K3Au3As2 [No. 166], 300 K by r²SCAN+rVV10 => phonon thermal conductivity (κ_ph) 0.63 W/m·K, phonon thermal conductivity of the isotopically pure crystal 0.63 W/m·K, κ_lat (grain size 100 nm) 0.53 W/m·K, lattice thermal diffusivity 0.42 mm²/s, isochoric heat capacity Cv 1.51 MJ/(m³ K), heat-capacity-weighted relative anharmonic linewidth (% of phonon frequency) 5.6
Sr8Ca [No. 139] by r2SCAN meta-GGA => volume 55.4 Å^3/atom
ordered LuAs0.25P0.75 [No. 221] by HSE06 hybrid DFT => calculated band-gap energy 0.00 eV
BaO-terminated BaZrO3(001) (cubic perovskite type) with a TiAl(101) overlayer by r²SCAN+rVV10 => interfacial separation 2.69 angstrom